DFT results

## eta-Zn3Ti3O
r2SCAN results
entropy of lattice vibrations at 50 K: 9.8 J/(mol K)
entropy of lattice vibrations at 100 K: 47.6 J/(mol K)
entropy of lattice vibrations at 200 K: 125.3 J/(mol K)
entropy of lattice vibrations at 298 K: 184.1 J/(mol K)
entropy of lattice vibrations at 600 K: 298.2 J/(mol K)
entropy of lattice vibrations at 1000 K: 385.7 J/(mol K)

## trigonal Al2MgSi2 in P-3m1, trigonal
r2SCAN results
entropy of lattice vibrations at 50 K: 7.5 J/(mol K)
entropy of lattice vibrations at 100 K: 32.0 J/(mol K)
entropy of lattice vibrations at 200 K: 85.0 J/(mol K)
entropy of lattice vibrations at 298 K: 126.0 J/(mol K)
entropy of lattice vibrations at 600 K: 207.5 J/(mol K)
entropy of lattice vibrations at 1000 K: 269.5 J/(mol K)

## Cs2MnF6 in Fm-3m
r²SCAN+U results
entropy of lattice vibrations at 50 K: 52.2 J/(mol K)
entropy of lattice vibrations at 100 K: 117.0 J/(mol K)
entropy of lattice vibrations at 200 K: 213.3 J/(mol K)
entropy of lattice vibrations at 298 K: 284.4 J/(mol K)
entropy of lattice vibrations at 600 K: 427.5 J/(mol K)
entropy of lattice vibrations at 1000 K: 539.1 J/(mol K)

## alpha-CrPO4-type SrCo2FeP3O12
r²SCAN+U results
entropy of lattice vibrations at 50 K: 17 J/(mol K)
entropy of lattice vibrations at 100 K: 72 J/(mol K)
entropy of lattice vibrations at 200 K: 203 J/(mol K)
entropy of lattice vibrations at 298 K: 317 J/(mol K)
entropy of lattice vibrations at 600 K: 576 J/(mol K)
entropy of lattice vibrations at 1000 K: 798 J/(mol K)

## monoclinic ZrCu2Sr2Se5 in C2/m, monoclinic
r2SCAN results
entropy of lattice vibrations at 50 K: 59 J/(mol K)
entropy of lattice vibrations at 100 K: 162 J/(mol K)
entropy of lattice vibrations at 200 K: 309 J/(mol K)
entropy of lattice vibrations at 298 K: 403 J/(mol K)
entropy of lattice vibrations at 600 K: 574 J/(mol K)
entropy of lattice vibrations at 1000 K: 701 J/(mol K)

## AlSiSe3 in P-31m
r²SCAN+rVV10 results
entropy of lattice vibrations at 50 K: 14.5 J/(mol K)
entropy of lattice vibrations at 100 K: 48.0 J/(mol K)
entropy of lattice vibrations at 200 K: 107.0 J/(mol K)
entropy of lattice vibrations at 298 K: 149.5 J/(mol K)
entropy of lattice vibrations at 600 K: 231.5 J/(mol K)
entropy of lattice vibrations at 1000 K: 294.0 J/(mol K)

## Ba5SrO6 in C2/m
r2SCAN results
entropy of lattice vibrations at 50 K: 52 J/(mol K)
entropy of lattice vibrations at 100 K: 151 J/(mol K)
entropy of lattice vibrations at 200 K: 311 J/(mol K)
entropy of lattice vibrations at 298 K: 419 J/(mol K)
entropy of lattice vibrations at 600 K: 620 J/(mol K)
entropy of lattice vibrations at 1000 K: 772 J/(mol K)

## monoclinic HgCu2SiSeS3 in Cm, monoclinic
r2SCAN results
entropy of lattice vibrations at 50 K: 44.0 J/(mol K)
entropy of lattice vibrations at 100 K: 104.0 J/(mol K)
entropy of lattice vibrations at 200 K: 200.0 J/(mol K)
entropy of lattice vibrations at 298 K: 268.8 J/(mol K)
entropy of lattice vibrations at 600 K: 400.0 J/(mol K)
entropy of lattice vibrations at 1000 K: 500.8 J/(mol K)

## monoclinic VSb2Se4 in C2/m, monoclinic
r²SCAN+rVV10 results
entropy of lattice vibrations at 50 K: 42.7 J/(mol K)
entropy of lattice vibrations at 100 K: 112.0 J/(mol K)
entropy of lattice vibrations at 200 K: 212.8 J/(mol K)
entropy of lattice vibrations at 298 K: 278.6 J/(mol K)
entropy of lattice vibrations at 600 K: 397.6 J/(mol K)
entropy of lattice vibrations at 1000 K: 486.5 J/(mol K)

## monoclinic VBa2Se4 in P2_1/m, monoclinic
r²SCAN+rVV10 results
entropy of lattice vibrations at 50 K: 54.6 J/(mol K)
entropy of lattice vibrations at 100 K: 130.9 J/(mol K)
entropy of lattice vibrations at 200 K: 232.4 J/(mol K)
entropy of lattice vibrations at 298 K: 297.5 J/(mol K)
entropy of lattice vibrations at 600 K: 416.5 J/(mol K)
entropy of lattice vibrations at 1000 K: 504.7 J/(mol K)

## tetragonal Ta5As4 in I4/m, tetragonal
r2SCAN results
entropy of lattice vibrations at 50 K: 24.3 J/(mol K)
entropy of lattice vibrations at 100 K: 94.5 J/(mol K)
entropy of lattice vibrations at 200 K: 215.1 J/(mol K)
entropy of lattice vibrations at 298 K: 297.0 J/(mol K)
entropy of lattice vibrations at 600 K: 449.1 J/(mol K)
entropy of lattice vibrations at 1000 K: 563.4 J/(mol K)

## hexagonal InPdLa in P-62m, hexagonal
r2SCAN results
entropy of lattice vibrations at 50 K: 24.3 J/(mol K)
entropy of lattice vibrations at 100 K: 61.8 J/(mol K)
entropy of lattice vibrations at 200 K: 109.2 J/(mol K)
entropy of lattice vibrations at 298 K: 138.3 J/(mol K)
entropy of lattice vibrations at 600 K: 190.2 J/(mol K)
entropy of lattice vibrations at 1000 K: 228.3 J/(mol K)